Zn<sub>2</sub>HfSiO<sub>6</sub> [No. 146]
functional: MACE-MPA-0 (machine-learned potential)
conventional cell volume (hexagonal axes, 30 atoms): 307.7 Å³
volume per atom: 10.26 Å³